Sr$_2$HfSnO$_6$ [I4/m, tetragonal]
functional: DFT-LDA
volume of the conventional unit cell (20 atoms): 259.3 Å³